When ordered PtTe$_{0.25}$Se$_{0.75}$ in R3m is calculated with vdW-DF3-opt2, the conventional cell volume (hexagonal axes) is 492.5 Å³ and the number of atoms in the cell is 24.
We ran MACE-MPA-0 (machine-learned potential) on LiCa2InO4 in P4/mmm and found that its volume of the conventional unit cell (Z = 1) is 109.5 Å³ and its volume per atom is 13.69 Å³.
We ran DFT (r2SCAN) on LaO$_{2}$ in Amm2 and found that its volume of the conventional unit cell (12 atoms) is 186.0 Å³.
When MoW$_{3}$N$_{2}$ in Pmm2 is calculated with hybrid DFT (HSE06), the unit-cell volume is 71.23 Å³ and the number of formula units Z is 1.